PET-MAD-S 1.6 (machine-learned potential) run on wurtzite BP finished: mean lattice thermal conductivity at 300 K = 424.6 W/(m K), lattice thermal conductivity across the c axis at 300 K = 438.1 W/(m K), lattice thermal conductivity along the c axis at 300 K = 397.8 W/(m K), mean lattice thermal conductivity at 300 K with a single isotope of each element = 457.0 W/(m K); vs experimental value: BP (F-43m): thermal conductivity 490 W/(m K); BP (cubic, F-43m): thermal conductivity 500 W/(m K) (298 K); BP (zincblende, F-43m): thermal conductivity 4.6 W/(cm K)